Calculated properties

tetragonal bismuth oxychloride (001)/cubic gallium arsenide (110) interface
functional: r²SCAN+rVV10
work of interfacial separation: 0.272 J/m²
shortest distance across the interface: 3.08 Å
interface dipole barrier: 0.0728 eV

PdIn₆ [P4/mmm]
functional: HSE06
average DOS within approximately ±0.2 eV of the Fermi level: 0.400 states/eV per atom

Hf₂TeS₆ [C2/m], F at the S position (FS), Wyckoff 4i, at 0.49 0 0.74 in direct coordinates
functional: r²SCAN+rVV10 with HSE06 band edges
remark: further charges may be stable
(+/-) thermodynamic transition level above the valence band edge: 1.11 eV
(+/-) thermodynamic transition level below the conduction band edge: 0.64 eV

CoAl [P3m1], (11-20) surface, 5.3 Å film
functional: HSE06
calculated bandgap energy: 0.00 eV
measured: bulk CoAl (Pm-3m): band gap = 0 eV (metallic, no gap)

cubic perovskite BaNbO₃
functional: r2SCAN
temperature coefficient of resistivity at 300 K: 0.50 % per K
electrical resistivity at 77 K: 0.51 micro-ohm cm
lowest 8 nm nanowire resistivity among the three axes at 300 K: 21 micro-ohm cm
current-weighted MFP at 300 K: 16 nm
Drude momentum relaxation time at 300 K: 23 fs
κ_e (Wiedemann–Franz, 300 K): 74 W/m·K

SrCu₂Al₉ [I4₁/amd]
functional: r2SCAN
calculated bandgap energy: 0.00 eV

Ba2Ni(OH)6 [P21/c]
functional: r²SCAN+U
mean Bader basin volume V_Bader of Ba: 22.8 Å3
mean Bader basin volume V_Bader of Ni: 9.3 Å3
mean Bader basin volume V_Bader of O: 14.8 Å3
mean Bader basin volume V_Bader of H: 2.4 Å3

Cu2MgSiS4 [Pmn21]
functional: r2SCAN
Si a-axis RMS displacement at 298 K: 0.085 Å
Si rms displacement from equilibrium along b, ⟨u_b²⟩^(1/2), at 298 K: 0.085 Å
root-mean-square displacement of silicon along the c axis at 298 K: 0.083 Å
S a-axis RMS displacement at 298 K: 0.094 Å
S rms displacement from equilibrium along b, ⟨u_b²⟩^(1/2), at 298 K: 0.095 Å
root-mean-square displacement of sulfur along the c axis at 298 K: 0.092 Å

Li₂PbO₃ [C2/c]
functional: r2SCAN
Fröhlich polaron constant α of conduction electrons: 1.57
stabilisation energy of the electron polaron: 97 meV
electron-polaron mass m_pol: 0.49 m_0
valence-band Fröhlich constant: 3.02
hole polaron binding energy: 190 meV
averaged LO-phonon energy E_LO: 60 meV

GdPt [Pnma]
functional: r2SCAN
average QTAIM charge of Gd: 1.58 e
average QTAIM charge of Pt: -1.58 e

Pb₄SSe₂Te [R3m], +3% (112̄0) biaxial strain
functional: HSE06
lowest zone-center optical phonon frequency (negative if imaginary): 28.01 1/cm

sanguite (KCuCl₃)
functional: r²SCAN+U
nearest-neighbour Cu–Cl distance: 2.26 Å
nearest-neighbour K–Cl distance: 3.10 Å

Ni₄Al₁₁ [P1̄]
functional: r2SCAN
real part of the dielectric constant at a wavelength of 633 nm: -9.1
imaginary part of the dielectric constant at a wavelength of 633 nm: 29

LaFeP₂ [P4/nmm]
functional: r2SCAN
nearest-neighbour Fe–P distance: 2.31 Å
shortest P–P bond length: 2.69 Å
nearest-neighbour La–P distance: 3.03 Å

amorphous La₀.₇Nb₀.₃O₁.₈/molybdenum disulfide monolayer interface
functional: r2SCAN
remark: a learned potential made the glass; this method failed its lab check
ρ (insulator): 5.680 g/cc
electronic dielectric constant of the gate insulator: 4.201

Pb3(SeO3)2I2 [C2/c]
functional: r2SCAN
average electron effective mass: 0.54 m_0

C₁₂H₉FOS₂ [P2₁]
functional: r2SCAN
bandgap (r2SCAN, SOC not included): 2.43 eV

Pd₈In₂Sn [Immm]
functional: r2SCAN
total DOS at the Fermi energy calculated with SOC: 0.32 per eV per atom

Chevrel-phase Mo₃Se₄
functional: r2SCAN
average interband ε₂ between 800 and 2500 nm: 11

La₄GaSn₃ [Pmm2], 119Sn Mössbauer spectrum
functional: r2SCAN
⟨δ⟩ relative to CaSnO₃ or SnO₂: 1.93 mm/s

CdAl₄As₄Se [R3m]
functional: r2SCAN
lowest zone-center optical phonon frequency (negative if imaginary): 37.25 1/cm
mean phonon thermal conductivity κ_ph at a temperature of 300 K: 15.62 W/m·K
phonon thermal conductivity perpendicular to the c-axis at 300 K: 20.93 W/m·K
average lattice thermal conductivity of the isotopically pure crystal at 300 K: 15.76 W/m·K

CaHg₂Br₆ [C2/c]
functional: r²SCAN+rVV10
E_f: -1.08 eV atom⁻¹

Sr₃Au₂Al₉ [Immm]
functional: r2SCAN
maximum ρλ over the transport axes: 25.0 ×10⁻¹⁶ Ω m²

normal spinel MgAl₂O₄, holes
functional: r²SCAN + spin-orbit coupling
largest ratio of power factor to scattering time at 300 K: 34 ×10¹⁰ W/(m K² s)
largest ratio of power factor to scattering time at 600 K: 45 ×10¹⁰ W/(m K² s)
largest ratio of power factor to scattering time at 900 K: 46 ×10¹⁰ W/(m K² s)

NiSn3F9 [Cc]
functional: r²SCAN+U shifted to the HSE06 gap
n_∞: 1.89
electronic contribution to the dielectric constant: 3.56
Δn (long-wavelength limit): 0.295
birefringence Δn at 589 nm: 1.760
energy at which direct absorption first reaches 1 per micrometre: 1.62 eV

P-62m Pt2Ge(10-11) on Pnma Sb2Se3(100)
functional: r²SCAN+rVV10 with HSE06 band edges
remark: this method failed a lab check: a barrier's change between two metals on one substrate
n-type Schottky barrier height: 0.63 eV
p-type Schottky barrier height: 0.71 eV

layered perovskite Sr₂RuO₄ [I4/mmm]
functional: revPBE
E_f: -1.93 eV atom⁻¹

Fm-3m ScS(100) on F-43m ZnS(110)
functional: r²SCAN+rVV10 with HSE06 band edges
remark: this method failed a lab check: a barrier's change between two metals on one substrate
n-type Schottky barrier height: 0.865 eV
p-type Schottky barrier height: 2.54 eV

orthorhombic KAlO₂, +1.6% (001) biaxial strain, out-of-plane dimension fixed
functional: r²SCAN+rVV10
remark: doubtful
direction-averaged hole mass m_h (harmonic mean): 3.717 m_0

Sr₃AgBiO₆ [R3̄c]
functional: r2SCAN
Pugh's ratio B/G: 2.22
longitudinal wave speed c_L: 4.71 km/s
S-wave velocity V_S: 2.50 km/s
mean acoustic wave velocity: 2.80 km/s
Θ_D: 334 K
glass limit of κ_lat: 0.87 W/m·K

ZrRhAuZn [I4̄m2]
functional: r2SCAN
calculated bandgap energy: 0.00 eV

tetragonal Zr₃Te(110)/bixbyite lutetium oxide (110) interface
functional: r²SCAN+rVV10
shortest distance across the interface: 2.08 Å
interface dipole barrier: 1.84 eV